DFT results

## Mg₅PdIn₆ (Immm, #71)
DFT-r2SCAN results
PDOS(EF) of palladium 4d orbitals per eV per atom of Pd: 0.28
PDOS(EF) of indium 5s orbitals per eV per atom of In: 0.11
PDOS(EF) of indium 5p orbitals per eV per atom of In: 0.41